Computed values

compound; symmetry; method; result
RbScSiO4; P21/m, monoclinic; DFT-r2SCAN; unit cell volume (14 atoms) 208.5 Å³
CdZrBi2; R-3m, rhombohedral; PET-OMat-S (machine-learned potential); "unit cell volume (hexagonal axes) 344.3 Å³; number of atoms in the cell 12"
RbK3Ni4O8; Cmm2; DFT-r2SCAN; "unit cell volume (32 atoms) 454.7 Å³; volume per atom 14.21 Å³"
Zr3CdB4; P-6m2, hexagonal; DFT-r2SCAN; "unit cell volume 107.0 Å³; number of formula units Z 1"
Zn3V2O8 (trizinc divanadate); R-3m, rhombohedral; PET-OMAD-S+D3(BJ) (machine-learned potential); "unit cell volume (hexagonal axes) 419.9 Å³; number of atoms in the cell 39; volume per atom 10.77 Å³"
NaInGa2S4; I4/m; HISS; "unit cell volume 378.4 Å³; number of atoms in the cell 16"
ScHf3B2N3; P3m1; DFT-r2SCAN; unit cell volume (Z = 1) 98.82 Å³
Ra3Mn2S6; I4/mmm; r2SCAN+rVV10; "unit cell volume (22 atoms) 584.3 Å³; volume per atom 26.56 Å³"